Q: What does r²SCAN+rVV10 give for Pb2SbI (R-3m, No. 166)?
A: The occupied Sb 5p band center relative to the valence band maximum is -2.74 eV, the iodine 5p occupation number per atom is 5.2 and the occupied I 5p band center relative to the valence band maximum is -3.67 eV.

Q: What does r²SCAN+rVV10 give for C8H22MnSi2 (P-1, No. 2)?
A: The occupied H 1s band center relative to the valence band maximum is -4.99 eV.

Task: estimate the r²SCAN+rVV10 result for Pu2UTl3Te6 (C2/m, No. 12).
Answer: occupied Te 5p band center relative to the valence band maximum -2.53 eV

Q: What does r²SCAN+U+rVV10 give for MnGeI4 (C2/m, No. 12)?
A: The occupied I 5p band center relative to the valence band maximum is -2.20 eV.